Crystal & Symmetry & System & Theory & Remark & Result \\
\hline
Ca2CdSeO6 & Fm-3m & - & SevenNet-0 (machine-learned potential) & - & lowest zone-center optical phonon frequency (negative if imaginary) -219.7 1/cm \\
InNaO$_{2}$ & P6$_{3}$/mmc & - & r²SCAN & - & lowest zone-center optical phonon frequency (negative if imaginary) 44.75 1/cm; relative permittivity ε$_{r}$ (electronic contribution, averaged over directions) 3.562; directionally averaged long-wavelength refractive index 1.887 \\
VLiNaKSe$_{4}$ & I$\bar{4}$ & - & PBEsol & - & lowest zone-center optical phonon frequency (negative if imaginary) 44.54 1/cm \\
Be$_{6}$S$_{5}$O & P31m & +0.8% biaxial strain parallel to (0001) & r²SCAN & - & lowest zone-center optical phonon frequency (negative if imaginary) 182.8 1/cm; relative permittivity ε$_{r}$ (electronic contribution, averaged over directions) 4.854; directionally averaged long-wavelength refractive index 2.203; birefringence (n$_{e}$ − n$_{o}$) 0.016 \\
Pt$_{2}$Nb & Immm & +0.8% biaxial strain parallel to (001) & r²SCAN & - & lowest zone-center optical phonon frequency (negative if imaginary) 100.9 1/cm \\
NiLaCa$_{2}$Ba & P4/mmm & - & MACE-MPA-0 (machine-learned potential) & - & lowest zone-center optical phonon frequency (negative if imaginary) 32.74 1/cm \\
IrSiGe & Pmn2$_{1}$ & - & LDA & - & lowest zone-center optical phonon frequency (negative if imaginary) 58.96 1/cm \\
cubic CaGeO$_{3}$ perovskite & - & - & optB88-vdW & doubtful: the result may have an error that comes from the set-up or the analysis & lowest zone-center optical phonon frequency (negative if imaginary) -126.6 1/cm \\